formula, space group, theory, result
PuFeRbSe3, "P2_1/m, #11", r2SCAN+rVV10, shortest Fe–Se distance 2.42 Å; shortest Pu–Se distance 2.88 Å; shortest Rb–Se distance 3.42 Å
SnInPt2Ca, "P4/nmm, #129", DFT-r2SCAN, shortest Pt–Sn distance 2.59 Å; shortest Pt–In distance 2.73 Å; shortest Ca–Pt distance 3.39 Å